Computed values

| formula | space group | theory | result |
|---|---|---|---|
| Ta2NbMo5 | I4/mmm | DFT-PBEsol | cell volume (Z = 2) 257.0 Å³ |
| Ti2NbVO8 | Cmm2 | DFT-PBE | cell volume (24 atoms) 262.1 Å³ |
| Cs<sub>2</sub>Sb<sub>2</sub>TeS<sub>3</sub> | P-1, #2 | r2SCAN+rVV10 | cell volume 599.2 Å³; number of atoms in the cell 16 |
| CuPt-type InGaAs<sub>2</sub> | - | DFT-PBEsol | cell volume (hexagonal axes) 305.4 Å³; number of formula units Z 3 |
| Be<sub>2</sub>CdZn<sub>2</sub>S<sub>5</sub> | R3m, #160 | MACE-MPA-0 (machine-learned potential) | cell volume (hexagonal axes) 566.4 Å³; number of atoms in the cell 30 |
| AlSb<sub>2</sub>Te<sub>2</sub>Br<sub>5</sub> | P-1, #2 | r2SCAN+D4 | cell volume (20 atoms) 727.6 Å³ |
| TiVCo<sub>2</sub>Si<sub>2</sub> | P2<sub>1</sub>/m, #11 | MACE-MPA-0 (machine-learned potential) | cell volume 151.4 Å³; number of atoms in the cell 12; volume per atom 12.62 Å³ |
| CrB-type VB | Cmcm, #63 | PET-OMAD-S (machine-learned potential) | cell volume (8 atoms) 70.89 Å³ |